IrTaO4 [I41md]
functional: r2SCAN
total spin moment: 0.00 μB per formula unit

Ra2TiReO6 [P4mm]
functional: r2SCAN+U
M_tot: 0.00 μB per formula unit

α-quartz beryllium difluoride [P3121]
functional: r2SCAN
net magnetic moment: 0.00 μB per formula unit

SrRhZn3 [P4/nmm]
functional: r2SCAN
net moment: 0.00 μB/formula unit

osmium disilicide (OsSi2) [Cmce]
functional: r2SCAN
magnetic moment per formula unit: 0.00 μB

FeCr8Mo7F48 [R-3]
functional: r2SCAN+U
magnetic moment per formula unit: 2.00 μB

Ti8Sb [I4/mmm]
functional: r2SCAN
net moment: 0.00 μB/formula unit

Ba3Fe2O8 [C2]
functional: r2SCAN
remark: the magnetic order is undecided
total spin moment: 0.00 μB/formula unit

ZnAl [P63/mmc]
functional: PBEsol
magnetic moment: 0.00 μB per formula unit

Lu3CuO6 [P-1]
functional: r2SCAN+U+rVV10
magnetic moment: 0.00 μB/formula unit

CsIn2PuI6 [P1]
functional: r2SCAN+U
net moment per formula unit: 5.0 μB

Ni2PtGe [I4/mcm]
functional: PBE
magnetic moment: 0.00 μB per formula unit

Fe3Al2Si [P-3m1]
functional: PBEsol
remark: other calculations of this phase find no net moment
total magnetic moment: 0.92 μB per formula unit

ZnInAsTe [R3m]
functional: HSE06
net moment m per formula unit: 0.00 μB

La3Lu3MoSn2 [P-62m]
functional: r2SCAN
magnetic moment: 0.00 μB/formula unit

Eu3Cu2P2N [R-3m]
functional: PBE
net magnetic moment: 20.19 μB/formula unit

Be2GeSiAs4 [I-4]
functional: HSE06
net magnetic moment: 0.00 μB per formula unit

barium nickel diphosphate (BaNiP2O7) [P-1]
functional: r2SCAN+U
net moment m per formula unit: 0.00 μB

NaCaYF6 [P3]
functional: HSE06
total spin moment: 0.00 μB/formula unit

Co2PtNi8 [C2/m]
functional: optPBE-vdW
magnetic moment per formula unit: 8.55 μB

LuPdSi [Pnma]
functional: PBE
total magnetic moment per formula unit: 0.00 μB

Li2PbCrO4 [I-42m]
functional: PBEsol
remark: another spin order may be lower
magnetic moment: 2.0 μB per formula unit

MgHgSe2 [Pmn21]
functional: r2SCAN
total magnetic moment: 0.00 μB/formula unit

Rb3K2Mn3O6 [I-42d]
functional: PBE+U
remark: another spin order may be lower
net magnetic moment: 14.0 μB per formula unit